DFT results

Task: estimate the HSE06 hybrid DFT result for NiFe2SiO6 (space group C2/m).
Answer: unit cell volume (80 atoms) 811.2 Å³

Task: estimate the HSE06 hybrid DFT result for TlCuSe (space group P4/nmm).
Answer: unit cell volume 145.5 Å³, number of atoms in the cell 6 and volume per atom 24.25 Å³

Task: estimate the SevenNet-l3i5 (machine-learned potential) result for CsMgZn3As3 (space group Pmm2).
Answer: unit cell volume 200.2 Å³ and number of atoms in the cell 8

Q: What does optB88-vdW give for ordered Sn0.25Ge0.75S0.5Se0.5 (space group Pm)?
A: The volume of the conventional unit cell (8 atoms) is 198.5 Å³.

Q: What does r2SCAN meta-GGA give for ZnCrSnSe4 (space group Imma)?
A: The volume of the unit cell is 653.0 Å³ and the number of atoms in the cell is 28.

Task: estimate the HISS result for Fe6BGe2 (space group P-62m) (remark: doubtful: the cell isn't fully relaxed).
Answer: unit cell volume (9 atoms) 112.7 Å³

Q: What does HSEsol give for α-MnSO4?
A: The unit cell volume (24 atoms) is 285.1 Å³.

Task: estimate the MACE-MPA-0 (machine-learned potential) result for ScAlCO (space group P63mc).
Answer: volume of the unit cell 93.49 Å³ and number of formula units Z 2

Q: What does r2SCAN meta-GGA give for IrBe3 (space group Immm)?
A: The unit cell volume (Z = 2) is 76.40 Å³.

Task: estimate the r2SCAN meta-GGA result for In4BAs5 (space group Imm2).
Answer: cell volume V (Z = 2) 501.3 Å³ and volume per atom 25.06 Å³

Task: estimate the DFT (PBE) result for L12 Pt3Ga (space group Pm-3m).
Answer: unit-cell volume 61.28 Å³ and number of formula units Z 1

Task: estimate the r2SCAN meta-GGA result for TaCu2Al3 (space group P4mm).
Answer: cell volume 86.97 Å³ and number of formula units Z 1

Task: estimate the DFT (PBEsol) result for ordered Mg0.5Zn0.5Te0.5Se0.5 (space group R3m).
Answer: conventional cell volume (hexagonal axes) 328.2 Å³ and number of atoms in the cell 12

Q: What does r2SCAN+rVV10 give for CaPb4Te5 (space group I4/m)?
A: The conventional cell volume is 679.0 Å³, the number of atoms in the cell is 20 and the volume per atom is 33.95 Å³.

Q: What does HSEsol give for K2MoCl4 (space group P4/mmm)?
A: The unit-cell volume (Z = 2) is 401.7 Å³.

Q: What does r2SCAN meta-GGA give for CoIn8V7O32 (space group Fmm2)?
A: The unit cell volume (192 atoms) is 2607 Å³ and the volume per atom is 13.58 Å³.

Q: What does PBE+D3(BJ) give for ordered Mg0.25Zn0.75Te (space group Pmm2)?
A: The unit cell volume is 242.6 Å³ and the number of atoms in the cell is 8.

Task: estimate the r2SCAN+D3(BJ) result for CaGaO (space group P4/nmm).
Answer: unit cell volume (6 atoms) 94.88 Å³

Q: What does r2SCAN+rVV10 give for KCdAs (space group P4/nmm)?
A: The cell volume V is 161.7 Å³ and the number of formula units Z is 2.

Q: What does DFT (PBEsol) give for Zn3Si2GeP6 (space group P31m)?
A: The unit cell volume (Z = 1) is 230.5 Å³ and the volume per atom is 19.21 Å³.

Task: estimate the rMS-RPBEl result for ordered Sn0.5Ge0.5Se2 (space group C2) (remark: doubtful: it relaxed to a cell whose proportions differ from the given one's by over 8%).
Answer: unit cell volume (12 atoms) 410.6 Å³

Task: estimate the HSE06 hybrid DFT result for LiMnPO4 (space group Pna21).
Answer: cell volume (28 atoms) 354.8 Å³

Task: estimate the r2SCAN meta-GGA result for Ba3Ti3O8 (space group C2/m).
Answer: volume of the conventional unit cell 391.2 Å³, number of formula units Z 2 and volume per atom 13.97 Å³

Q: What does DFT (PBEsol) give for Ru2AgCu5 (space group P3m1)?
A: The unit-cell volume (Z = 1) is 101.8 Å³.